monoclinic NaEr(SO4)2 (No. 11) was studied in r²SCAN, where its rms displacement u_rms of S along [100] at T = 298 K equals 0.084 angstrom, its root mean square displacement (RMSD) of S along the crystallographic b axis at 298 K equals 0.085 angstrom, its root mean square atomic displacement (S, ∥ c, 298 K) equals 0.088 angstrom, its rms displacement u_rms of O along [100] at T = 298 K equals 0.112 angstrom, its root mean square displacement (RMSD) of O along the crystallographic b axis at 298 K equals 0.116 angstrom and its root mean square atomic displacement (O, ∥ c, 298 K) equals 0.114 angstrom.
NaLi3Si6 (Pnma) was studied in r²SCAN, where its rms displacement u_rms of Si along [100] at T = 298 K equals 0.089 angstrom, its root mean square displacement (RMSD) of Si along the crystallographic b axis at 298 K equals 0.088 angstrom and its root mean square atomic displacement (Si, ∥ c, 298 K) equals 0.088 angstrom.
fairfieldite (Ca2Mn(PO4)2·2H2O) was studied in r²SCAN+U, where its rms displacement u_rms of O along [100] at T = 298 K equals 0.093 angstrom, its root mean square displacement (RMSD) of O along the crystallographic b axis at 298 K equals 0.096 angstrom and its root mean square atomic displacement (O, ∥ c, 298 K) equals 0.093 angstrom.
Within r²SCAN, UO2Cl2 (Pnma) is found to have an rms displacement u_rms of Cl along [100] at T = 298 K of 0.167 angstrom, a root mean square displacement (RMSD) of Cl along the crystallographic b axis at 298 K of 0.100 angstrom and a root mean square atomic displacement (Cl, ∥ c, 298 K) of 0.152 angstrom.
Cs2Al2O(AsO4)2 (P-1) was studied in r²SCAN, where its rms displacement u_rms of As along [100] at T = 298 K equals 0.091 angstrom, its root mean square displacement (RMSD) of As along the crystallographic b axis at 298 K equals 0.105 angstrom, its root mean square atomic displacement (As, ∥ c, 298 K) equals 0.103 angstrom, its rms displacement u_rms of O along [100] at T = 298 K equals 0.132 angstrom, its root mean square displacement (RMSD) of O along the crystallographic b axis at 298 K equals 0.142 angstrom and its root mean square atomic displacement (O, ∥ c, 298 K) equals 0.138 angstrom.
orthorhombic GeTe2F12 (No. 58) was studied in r²SCAN+rVV10, where its rms displacement u_rms of Ge along [100] at T = 298 K equals 0.137 angstrom, its root mean square displacement (RMSD) of Ge along the crystallographic b axis at 298 K equals 0.110 angstrom, its root mean square atomic displacement (Ge, ∥ c, 298 K) equals 0.120 angstrom, its rms displacement u_rms of Te along [100] at T = 298 K equals 0.137 angstrom, its root mean square displacement (RMSD) of Te along the crystallographic b axis at 298 K equals 0.135 angstrom and its root mean square atomic displacement (Te, ∥ c, 298 K) equals 0.128 angstrom.
olivine-type Mg2SiSe4 was studied in r²SCAN, where its rms displacement u_rms of Mg along [100] at T = 298 K equals 0.118 angstrom, its root mean square displacement (RMSD) of Mg along the crystallographic b axis at 298 K equals 0.120 angstrom, its root mean square atomic displacement (Mg, ∥ c, 298 K) equals 0.114 angstrom, its rms displacement u_rms of Si along [100] at T = 298 K equals 0.095 angstrom, its root mean square displacement (RMSD) of Si along the crystallographic b axis at 298 K equals 0.097 angstrom and its root mean square atomic displacement (Si, ∥ c, 298 K) equals 0.082 angstrom.
Within r²SCAN+rVV10, MoO2F2 (Cmcm) is found to have an rms displacement u_rms of Mo along [100] at T = 298 K of 0.073 angstrom, a root mean square displacement (RMSD) of Mo along the crystallographic b axis at 298 K of 0.073 angstrom, a root mean square atomic displacement (Mo, ∥ c, 298 K) of 0.093 angstrom, an rms displacement u_rms of O along [100] at T = 298 K of 0.100 angstrom, a root mean square displacement (RMSD) of O along the crystallographic b axis at 298 K of 0.104 angstrom and a root mean square atomic displacement (O, ∥ c, 298 K) of 0.128 angstrom.
rhombohedral Bi3InSe6 (No. 160) was studied in r²SCAN+rVV10, where its root mean square atomic displacement (Bi, ∥ c, 298 K) equals 0.131 angstrom, its rms displacement of Bi perpendicular to c at 298 K equals 0.101 angstrom, its root mean square atomic displacement (In, ∥ c, 298 K) equals 0.152 angstrom, its rms displacement of In perpendicular to c at 298 K equals 0.118 angstrom, its root mean square atomic displacement (Se, ∥ c, 298 K) equals 0.118 angstrom and its rms displacement of Se perpendicular to c at 298 K equals 0.103 angstrom.
monoclinic HgO2 (No. 12) was studied in r²SCAN+rVV10, where its rms displacement u_rms of Hg along [100] at T = 298 K equals 0.149 angstrom, its root mean square displacement (RMSD) of Hg along the crystallographic b axis at 298 K equals 0.137 angstrom, its root mean square atomic displacement (Hg, ∥ c, 298 K) equals 0.141 angstrom, its rms displacement u_rms of O along [100] at T = 298 K equals 0.145 angstrom, its root mean square displacement (RMSD) of O along the crystallographic b axis at 298 K equals 0.187 angstrom and its root mean square atomic displacement (O, ∥ c, 298 K) equals 0.137 angstrom.
Within r²SCAN, monoclinic GaSi3C3N (No. 6) is found to have an rms displacement u_rms of Ga along [100] at T = 298 K of 0.054 angstrom, a root mean square displacement (RMSD) of Ga along the crystallographic b axis at 298 K of 0.055 angstrom, a root mean square atomic displacement (Ga, ∥ c, 298 K) of 0.053 angstrom, an rms displacement u_rms of Si along [100] at T = 298 K of 0.050 angstrom, a root mean square displacement (RMSD) of Si along the crystallographic b axis at 298 K of 0.049 angstrom and a root mean square atomic displacement (Si, ∥ c, 298 K) of 0.050 angstrom.
Within r²SCAN, Rb2SrP2O7 (C2/c) is found to have an rms displacement u_rms of Rb along [100] at T = 298 K of 0.128 angstrom, a root mean square displacement (RMSD) of Rb along the crystallographic b axis at 298 K of 0.112 angstrom, a root mean square atomic displacement (Rb, ∥ c, 298 K) of 0.176 angstrom, an rms displacement u_rms of Sr along [100] at T = 298 K of 0.092 angstrom, a root mean square displacement (RMSD) of Sr along the crystallographic b axis at 298 K of 0.094 angstrom and a root mean square atomic displacement (Sr, ∥ c, 298 K) of 0.094 angstrom.